Q: What does r2SCAN+rVV10 give for K4Ce3PaS8 (space group R-3m, #166)?
A: The size of the spin moment per cerium atom with spin-orbit interaction included is 1.05 μ_B, the size of the spin moment per protactinium atom with spin-orbit interaction included is 1.03 μ_B and the total spin moment (SOC included) is 4.83 μB per formula unit.

Task: estimate the r2SCAN+U result for Ba3FeSb2O6 (space group C2/m, #12).
Answer: size of the spin moment per iron atom with spin-orbit interaction included 3.40 μ_B

Task: estimate the r2SCAN+U+rVV10 result for Tl2FeSnCl6 (space group P-1, #2).
Answer: size of the spin moment per iron atom with spin-orbit interaction included 3.57 μ_B

Q: What does r2SCAN+U give for KSr2NpO5 (space group Immm, #71)?
A: The size of the spin moment per neptunium atom with spin-orbit interaction included is 1.71 μ_B.